DFT results

formula & theory & remark & result \\
\hline
1L WSi₂N₄/Cr(100) interface & r2SCAN+rVV10 & - & unrelaxed work of separation 1.262 J/m²; spacing 2.191 Å; work function of the contact 4.119 eV; change of vacuum level on adding the sheet -0.960 eV \\
monolayer h-BN on Mg(10-10) & r2SCAN+rVV10 & - & unrelaxed work of separation 0.214 J/m²; spacing 3.591 Å; work function of the contact 3.645 eV; change of vacuum level on adding the sheet -0.444 eV \\
monolayer MoSe2 on W(111) & r2SCAN+rVV10 & - & unrelaxed work of separation 1.977 J/m²; spacing 1.961 Å; work function of the contact 4.179 eV \\
1L MoS₂/Ag(100) interface & r2SCAN+rVV10 & - & unrelaxed work of separation 0.772 J/m²; spacing 2.60 Å; work function of the contact 4.36 eV \\
1L PtS₂/Cr(110) interface & r2SCAN+rVV10 & the sheet didn't stay whole & unrelaxed work of separation 2.62 J/m²; spacing 1.99 Å; work function of the contact 4.94 eV; change of vacuum level on adding the sheet 0.491 eV \\
monolayer GaSe on CoSi2(110) & r2SCAN+rVV10 & - & unrelaxed work of separation 0.388 J/m²; spacing 2.95 Å; work function of the contact 5.02 eV; change of vacuum level on adding the sheet -0.688 eV \\
1L BiOBr/Pt₃Sn(111) interface & r2SCAN+rVV10 & - & unrelaxed work of separation 0.351 J/m²; spacing 3.325 Å; work function of the contact 5.256 eV; change of vacuum level on adding the sheet -0.336 eV \\
monolayer GaS on NiAl(110) & r2SCAN+rVV10 & - & unrelaxed work of separation 0.269 J/m²; spacing 3.64 Å; work function of the contact 4.86 eV; change of vacuum level on adding the sheet -0.213 eV \\